DFT (r2SCAN) predicts that antiperovskite Fe3SnC (100) (remark: on the Fe2C side of (100), nearest to Fe) has a barrier to splitting gaseous H2 in r2SCAN of 0.37 eV, a transition-state energy for splitting H2 in r2SCAN of 0.37 eV and an energy of H2's fragments side by side in r2SCAN of -0.16 eV.